Simulation summary

Within r2SCAN+rVV10, BaSnF6(11-20) [R-3] covered by NiB(010) [Cmcm] (remark: this method failed a lab check: work of separation) is found to have an ideal work of separation (W_sep) of 0.376 J m-2.

I4mm Pb2ZrTiO6(110) [perovskite (100)] on P-3m1 SrMg2Sb2(0001) was studied in r2SCAN+rVV10, where its ideal work of separation (W_sep) equals 1.29 J m-2, its closest atomic contact across the interface equals 2.05 angstrom and its interface dipole equals -0.92 eV.

Within r2SCAN+rVV10, GaSb(110) [F-43m] covered by YPt2(110) [Fd-3m] (remark: this method failed a lab check: work of separation) is found to have an ideal work of separation (W_sep) of 1.98 J m-2.

TiO2(100) [P4_2/mnm] covered by RbPrSe2(10-14) [R-3m] was studied in r2SCAN+rVV10, where its ideal work of separation (W_sep) equals 0.674 J m-2, its closest atomic contact across the interface equals 2.44 angstrom and its interface dipole equals -1.16 eV.

ZrO2(110) [P2_1/c] covered by Mg(0001) [P6_3/mmc] was studied in r2SCAN+rVV10 (remark: this method failed a lab check: work of separation), where its ideal work of separation (W_sep) equals 1.12 J m-2.

Fm-3m Ca(110) on Fd-3m ScNi2(110) was studied in r2SCAN+rVV10, where its ideal work of separation (W_sep) equals 2.31 J m-2, its closest atomic contact across the interface equals 2.74 angstrom and its Φ(Ca) − Φ(ScNi2) equals -1.31 eV.

R3m InSe(0001) on Pnma Sr2Ge(100) was studied in r2SCAN+rVV10, where its ideal work of separation (W_sep) equals 0.58 J m-2, its closest atomic contact across the interface equals 3.09 angstrom and its interface dipole equals 1.90 eV.

Within r2SCAN+rVV10, AlN(11-20) [P6_3mc] covered by NdCd(110) [Pm-3m] (remark: this method failed a lab check: work of separation) is found to have an ideal work of separation (W_sep) of 1.66 J m-2.

InPS4(100) [I-4] covered by NaCl(100) [Fm-3m] was studied in r2SCAN+rVV10, where its ideal work of separation (W_sep) equals 0.117 J m-2, its closest atomic contact across the interface equals 3.19 angstrom and its interface dipole equals 0.0957 eV.

Zr5Al3C(10-10) [P6_3/mcm] covered by In(101) [I4/mmm], fit 2 was studied in r2SCAN+rVV10, where its ideal work of separation (W_sep) equals 2.16 J m-2, its closest atomic contact across the interface equals 2.80 angstrom and its Φ(In) − Φ(Zr5Al3C) equals -0.714 eV.

Within r2SCAN+rVV10, TiS3(10-1) [P2_1/m] covered by SnO2(110) [P4_2/mnm] is found to have an ideal work of separation (W_sep) of 0.485 J m-2, a closest atomic contact across the interface of 2.33 angstrom and an interface dipole of 0.297 eV.

Within r2SCAN+rVV10, SnO(001) [P4/nmm] covered by TcP3(100) [Pnma] is found to have an ideal work of separation (W_sep) of 1.01 J m-2, a closest atomic contact across the interface of 2.52 angstrom and an interface dipole of 0.948 eV.

Within r2SCAN+rVV10, F-43m GaAs(111)B on P63/mmc InSe(0001) is found to have an ideal work of separation (W_sep) of 0.342 J m-2, a closest atomic contact across the interface of 2.53 angstrom and an interface dipole of 0.553 eV.

Within r2SCAN+rVV10, the Ta2C(0001) (anti-CdI2 type)/W(110) interface is found to have a separation work of 5.92 J m-2, a work of adhesion (capped at twice the metal surface energy) of 5.92 J m-2, a contact angle of 59 ° and an interface distance d_int of 2.41 angstrom.

Within r2SCAN+rVV10, Tb2O2Te(101) [I4/mmm] covered by MgBr2(0001) [P-3m1] is found to have an ideal work of separation (W_sep) of 0.306 J m-2, a closest atomic contact across the interface of 3.19 angstrom and an interface dipole of -0.288 eV.

Within r2SCAN+rVV10, Fm-3m SrF2(111) on Pnma MoO3(100) is found to have an ideal work of separation (W_sep) of 0.282 J m-2, a closest atomic contact across the interface of 2.78 angstrom and an interface dipole of 0.0701 eV.

Within r2SCAN+rVV10, LaMg(111) [Pm-3m] covered by CoSi2(111) [Fm-3m] is found to have an ideal work of separation (W_sep) of 3.08 J m-2, a closest atomic contact across the interface of 2.59 angstrom and a Φ(CoSi2) − Φ(LaMg) of 2.74 eV.

Cu2CdGeS4(010) [Pmn2_1] covered by La2O2Se(01-11) [P-3m1] was studied in r2SCAN+rVV10, where its ideal work of separation (W_sep) equals 0.48 J m-2, its closest atomic contact across the interface equals 2.43 angstrom and its interface dipole equals -0.60 eV.

Fm-3m Rh(110) on R3c BiFeO3(11-20) was studied in r2SCAN+rVV10 (remark: this method failed a lab check: work of separation), where its ideal work of separation (W_sep) equals 2.24 J m-2.

Within r2SCAN+rVV10, WS2(0001) [P6_3/mmc] covered by SrBi2Ta2O9(110) [Cmc2_1] is found to have an ideal work of separation (W_sep) of 0.32 J m-2, a closest atomic contact across the interface of 2.75 angstrom and an interface dipole of 0.18 eV.

Within r2SCAN+rVV10, SnSe(100) [Pnma] covered by La2O2Se(0001) [P-3m1] is found to have an ideal work of separation (W_sep) of 0.481 J m-2, a closest atomic contact across the interface of 2.26 angstrom and an interface dipole of -0.754 eV.

ZnTe(110) [F-43m] covered by ScPdSb(110) [F-43m] was studied in r2SCAN+rVV10, where its ideal work of separation (W_sep) equals 1.54 J m-2, its closest atomic contact across the interface equals 2.61 angstrom and its interface dipole equals 0.225 eV.

Within r2SCAN+rVV10, PdSi(101) [Pnma] covered by TaGe2(0001) [P6_222] is found to have an ideal work of separation (W_sep) of 2.62 J m-2, a closest atomic contact across the interface of 2.43 angstrom and a Φ(TaGe2) − Φ(PdSi) of -0.356 eV.

Within r2SCAN+rVV10, CuGaS2(110) [I-42d] covered by Ca2Nb2O7(110) [Fd-3m] is found to have an ideal work of separation (W_sep) of 0.70 J m-2, a closest atomic contact across the interface of 1.89 angstrom and an interface dipole of -1.01 eV.